CCSD(T) embedded in RPA+ gives Ru migration by the interstitial mechanism in In2O3 (bixbyite, charge +2) (remark: At the highest saddle the closed shell isn't the lowest electronic state; If the spin changes on the way, to 2 unpaired electrons, the barrier in r2SCAN could be as low as 2.16 eV; this method missed its lab check) a migration barrier (in all three dimensions) of 2.92 eV.
HSE predicts that vacancy-mediated La diffusion on the Sn sublattice in rutile SnO2 (q=-5) (remark: The guest and the vacancy have formal charges of one sign, so they may repel, and be kept together only by the definition; this method missed its lab check) has a migration barrier (along [0 0 1]) of 3.52 eV.